1. LaRhPdGa<sub>2</sub> [#119]: r²SCAN worst-axis ρ<sub>0λ</sub> 18.5 ×10⁻¹⁶ Ω m²
2. Ho<sub>6</sub>CoTe<sub>2</sub> [#189]: r²SCAN+rVV10 worst-axis ρ<sub>0λ</sub> 42.7 ×10⁻¹⁶ Ω m², current spin polarisation P 33 %
3. SrPdAl<sub>3</sub> [#107]: r²SCAN worst-axis ρ<sub>0λ</sub> 14.9 ×10⁻¹⁶ Ω m²
4. Sc5CoNi2In2 [P4/mbm]: r²SCAN worst-axis ρ<sub>0λ</sub> 26.2 ×10⁻¹⁶ Ω m²